[the study of a defect (r²SCAN, against HSE06's band edges)] Cu2 Se1 Si1 Te2 in Cmc21, No. 36, Co interstitial: defect's formation energy in mid-gap, under the growth that favours it = 1.95 eV, interstitial's formation energy in mid-gap, from its element = 1.29 eV
[the study of a defect (r²SCAN, against HSE06's band edges, with one trapped carrier's self-interaction removed)] Zn2SiO4 in R-3, Al on Si's site: defect's formation energy in mid-gap, under the growth that favours it = 1.39 eV
[the study of a defect (r²SCAN, against HSE06's band edges)] 15R-zinc sulfide, Cu incorporated on the Zn sublattice: defect's formation energy in mid-gap, under the growth that favours it = 0.04 eV